Computed values

r²SCAN+U gives CdVO3 (Pnma) a field gradient Vzz (Cd) of 10.1 ×10²¹ V/m², a field gradient's asymmetry (Cd) of 0.03, a field gradient Vzz (V) of 9.14 ×10²¹ V/m², a field gradient's asymmetry (V) of 0.43, a quadrupole coupling size (V) of 11.5 MHz and a highest NQR line (V) of 2.42 MHz.
r2SCAN meta-GGA predicts that Th3MoN6 (Cmc2_1) has a field gradient Vzz (Mo) of -13.8 ×10²¹ V/m², a field gradient's asymmetry (Mo) of 0.19, a quadrupole coupling size (Mo) of 7.36 MHz and a highest NQR line (Mo) of 2.19 MHz.
r2SCAN meta-GGA predicts that HfZn2Sn (P4/mmm) has a field gradient Vzz (Hf) of -8.63 ×10²¹ V/m², a field gradient's asymmetry (Hf) of 0.00, a quadrupole coupling size (Hf) of 703 MHz, a highest NQR line (Hf) of 151 MHz, a field gradient Vzz (Zn) of 5.06 ×10²¹ V/m² and a field gradient's asymmetry (Zn) of 0.65.
r2SCAN meta-GGA gives TaPt2Zn2 (Cmmm) a field gradient Vzz (Ta) of 8.74 ×10²¹ V/m², a quadrupole coupling size (Ta) of 670 MHz, a highest NQR line (Ta) of 143 MHz, a field gradient Vzz (Zn) of 3.40 ×10²¹ V/m² and a field gradient's asymmetry (Zn) of 0.53.
r2SCAN meta-GGA predicts that Sc4Mo2C3S3 (C2/c) has a field gradient Vzz (Mo) of 5.56 ×10²¹ V/m², a field gradient's asymmetry (Mo) of 0.62, a quadrupole coupling size (Mo) of 2.96 MHz and a highest NQR line (Mo) of 0.833 MHz.
r2SCAN meta-GGA predicts that CaRuSb (P4/nmm) has a field gradient Vzz (Ca) of -0.67 ×10²¹ V/m², a field gradient's asymmetry (Ca) of 0.00, a quadrupole coupling size (Ca) of 0.663 MHz, a highest NQR line (Ca) of 0.142 MHz, a field gradient Vzz (Ru) of 0.75 ×10²¹ V/m² and a field gradient's asymmetry (Ru) of 0.00.
r2SCAN meta-GGA predicts that SrNiZn3 (Cmcm) has a field gradient Vzz (Sr) of -5.37 ×10²¹ V/m², a field gradient's asymmetry (Sr) of 0.27, a quadrupole coupling size (Sr) of 39.6 MHz, a highest NQR line (Sr) of 6.56 MHz, a field gradient Vzz (Ni) of -4.40 ×10²¹ V/m² and a field gradient's asymmetry (Ni) of 0.16.
r²SCAN+U predicts that Cu2AsO4 (I4_1/amd) has a field gradient Vzz (Cu) of 2.52 ×10²¹ V/m², a field gradient's asymmetry (Cu) of 0.65, a quadrupole coupling size (Cu) of 13.4 MHz, a highest NQR line (Cu) of 7.16 MHz, a field gradient Vzz (As) of 0.81 ×10²¹ V/m² and a field gradient's asymmetry (As) of 0.00.
r²SCAN+U+rVV10 gives MnBr2 (R-3m) a field gradient Vzz (Mn) of 0.33 ×10²¹ V/m², a field gradient's asymmetry (Mn) of 0.00, a quadrupole coupling size (Mn) of 2.60 MHz, a highest NQR line (Mn) of 0.781 MHz, a field gradient Vzz (Br) of -3.26 ×10²¹ V/m² and a field gradient's asymmetry (Br) of 0.00.
r²SCAN+rVV10 predicts that Cs2Hg2I4Br2·H2O (Pc) has a field gradient Vzz (O) of -15.3 ×10²¹ V/m², a field gradient's asymmetry (O) of 0.77, a quadrupole coupling size (O) of 9.50 MHz and a highest NQR line (O) of 2.61 MHz.
r2SCAN meta-GGA predicts that RhPt2Zn4 (I4/mmm) has a field gradient Vzz (Rh) of 4.63 ×10²¹ V/m², a field gradient's asymmetry (Rh) of 0.00, a field gradient Vzz (Zn) of 8.12 ×10²¹ V/m², a field gradient's asymmetry (Zn) of 0.27, a quadrupole coupling size (Zn) of 24.0 MHz and a highest NQR line (Zn) of 7.09 MHz.
r2SCAN meta-GGA gives Y4CuAg2Al (R-3m) a field gradient Vzz (Cu) of 1.09 ×10²¹ V/m², a field gradient's asymmetry (Cu) of 0.00, a quadrupole coupling size (Cu) of 5.82 MHz, a highest NQR line (Cu) of 2.91 MHz, a field gradient Vzz (Ag) of 0.16 ×10²¹ V/m² and a field gradient's asymmetry (Ag) of 0.00.